DFT results

crystal & symmetry & case & functional & remark & result \\
\hline
tetragonal La2PdGa7 & P4mm, No. 99 & - & r2SCAN & metallic, and in good metals electrons carry most of the heat & bulk over shear modulus 2.23; longitudinal sound speed 4.27 km/s; transverse sound speed 2.26 km/s; mean sound speed 2.53 km/s; Debye temperature 277 K; minimum lattice thermal conductivity 0.66 W/(m K) \\
monoclinic ZrNbO3N & P21/c, No. 14 & - & HSE06 & - & calculated least direct gap 3.25 eV; calculated band gap with spin-orbit coupling 3.18 eV; density 6.13 g/cm³; energy above competing phases 6 meV/atom \\
triclinic C6H10INO2 & P-1, No. 2 & - & r2SCAN+rVV10 & - & elastic constant (C44) 10.5 GPa; elastic constant (C55) 7.4 GPa; elastic constant (C66) 6.2 GPa; elastic constant (C14) 3.5 GPa; elastic constant (C15) 1.2 GPa; elastic constant (C16) 1.6 GPa \\
rhombohedral FeCu6Zn12 & R-3, No. 148 & - & r2SCAN & - & magnetic moment 0.0 μB/atom \\
trigonal CaYPd2P2 & P-3m1, No. 164 & - & r2SCAN & - & field gradient Vzz (P) -3.28 ×10²¹ V/m²; field gradient's asymmetry (P) 0.00 \\
monoclinic Y2IrGeSi & C2/m, No. 12 & - & r2SCAN & - & mean Bader charge (Y) 1.60 e; mean Bader charge (Ir) -1.82 e; mean Bader charge (Ge) -1.50 e; mean Bader charge (Si) 0.11 e \\
cubic beryllium nitride & Ia-3, No. 206 & - & r2SCAN & - & bulk modulus 227 GPa \\
orthorhombic Pd5PtAg6 & Immm, No. 71 & - & r2SCAN & - & unscreened plasma energy of free electrons 6.16 eV; least unscreened plasma energy over polarisations 5.78 eV; plasmonic quality −ε1/ε2 at 633 nm 0.51; sunlight absorbed by an opaque piece 33 %; daylight through a 10 nm film 33 %; width of hyperbolic range 0.00 eV \\
rhombohedral Na3Y3HfSe8 & R-3m, No. 166 & - & r2SCAN+rVV10 & - & field gradient Vzz (Hf) -0.61 ×10²¹ V/m²; field gradient's asymmetry (Hf) 0.00; quadrupole coupling size (Hf) 49.7 MHz; highest NQR line (Hf) 10.7 MHz \\
SrAuAl6 & P4/mmm & - & r2SCAN & - & interband ε2 (3 eV) 23; interband ε2 (5 eV) 3.9 \\
tetragonal Mo2B & I4/mcm & - & LDA & - & density of states within about 0.2 eV of the Fermi level 0.716 states/eV per atom \\
rhombohedral Sr2Pd3In & R-3m, No. 166 & fixed Ca2Pd3In cell & MACE-MPA-0 (machine-learned potential) & - & lowest optical phonon at the zone centre (negative if imaginary) 76.43 cm⁻¹ \\
orthorhombic V4MoCr3 & Pmmm, No. 47 & - & r2SCAN & - & shear modulus 69.1 GPa; Young's modulus 177 GPa; Poisson ratio 0.28; density 7.20 g/cm³; hydrostatic bulk modulus 134 GPa; universal anisotropy index 0.76 \\
hexagonal Zr4AlSnC2 & P-6m2, No. 187 & - & r2SCAN & - & states at the Fermi level 0.31 per eV per atom \\
monoclinic LaCuSe2 & P21/c, No. 14 & elements: metals & r2SCAN & another defect is cheaper & energy of the cheapest swap of two unlike atoms 3.67 eV \\
Y3Mg4Cu2 & C2/m & - & r2SCAN & - & width of hyperbolic range 0.00 eV; mean interband ε2 from 800 to 2500 nm 41 \\